Calculated properties

With r2SCAN+rVV10, we obtain for LiBaBi (P6₃/mmc, hexagonal) a specific heat capacity at constant volume c_V (T = 298 K) of 0.200 J/(g K). With optB86b-vdW, we obtain for ZrMoSe₄ (C2/m, monoclinic) a computed band-gap energy of 0.00 eV.